First-principles data

compound; symmetry; case; theory; result
tetragonal Hf2Si3; I-4m2; start: r²SCAN; G₀W₀@r2SCAN; "inelastic lifetime τ of 2 eV electrons in the G0W0 approximation 15.7 fs; electron IMFP at 2 eV (G0W0) 6.6 nm; G0W0 hole lifetime at 2 eV 14.2 fs; hole IMFP at 2 eV (G0W0) 4.7 nm; electron IMFP at 5 eV (G0W0) 1.1 nm"
rock-salt TaC; Fm-3m; -; G₀W₀@r2SCAN; "inelastic lifetime τ of 2 eV electrons in the G0W0 approximation 12.0 fs; electron IMFP at 2 eV (G0W0) 10.7 nm; electron IMFP at 5 eV (G0W0) 2.2 nm; G0W0 hole lifetime at 2 eV 14.6 fs; hole IMFP at 2 eV (G0W0) 9.4 nm"
Sc2HfTi6; P6/mmm; start: r²SCAN; G₀W₀@r2SCAN; "inelastic lifetime τ of 2 eV electrons in the G0W0 approximation 4.9 fs; electron IMFP at 2 eV (G0W0) 0.9 nm; G0W0 hole lifetime at 2 eV 1.9 fs; hole IMFP at 2 eV (G0W0) 0.5 nm; electron IMFP at 5 eV (G0W0) 0.2 nm"